Calculated properties

r²SCAN+rVV10 run on MgAl₂Te₄ (R-3m) finished: volume of the unit cell (hexagonal axes) = 647.4 Å³, number of formula units Z = 3
r²SCAN+rVV10 run on BaPd₂ (Imma) finished: volume of the unit cell = 282.7 Å³, number of formula units Z = 4
DFT-PBEsol run on Nb6TeSe (Pm-3) finished: unit cell volume = 137.5 Å³, number of formula units Z = 1
HSE12s run on MgZnY₄Sc₂N₂ (I4/mmm) finished: unit cell volume (20 atoms) = 417.0 Å³
HSEsol run on K₂MgCdAs₂ (Ibam) finished: volume of the conventional unit cell = 634.8 Å³, number of formula units Z = 4
DFT-r2SCAN run on zinc-blende BP (F-43m) finished: volume of the unit cell (Z = 4) = 93.08 Å³
DFT-PBE run on Pt3Au (Pm-3m) finished: unit-cell volume = 64.60 Å³, number of formula units Z = 1
DFT-PBEsol run on Fe9PtPd2 (P-3m1) finished: unit-cell volume = 148.1 Å³, number of formula units Z = 1
PET-OMat-S (machine-learned potential) run on Cd₂SeTe (P3m1) finished: cell volume V = 132.2 Å³, number of formula units Z = 1
DFT-r2SCAN run on NaCo₃Ge₄ (R-3m) finished: unit cell volume (hexagonal axes, 48 atoms) = 774.2 Å³, volume per atom = 16.13 Å³
rev-vdW-DF2 run on NbSn₂PtSe₈ (P2/m) finished: unit cell volume = 294.0 Å³, number of atoms in the cell = 12
rev-vdW-DF2 run on SeO2 (P42/mnm) finished: conventional cell volume (6 atoms) = 72.08 Å³
GFN1-xTB (tight binding) run on InGa₃PAs₃ (Amm2) finished: unit-cell volume = 383.4 Å³, number of formula units Z = 2
r²SCAN+rVV10 run on Rb₃Au₃As₂ (R-3m) finished: volume of the unit cell (hexagonal axes, Z = 3) = 700.6 Å³
DFT (LDA) run on Fe2Co2PdNi (Cm) finished: cell volume (Z = 2) = 133.2 Å³
DFT-PBEsol run on Ba₂Ir₃O₈ (C2/m) finished: unit cell volume = 387.4 Å³, number of atoms in the cell = 26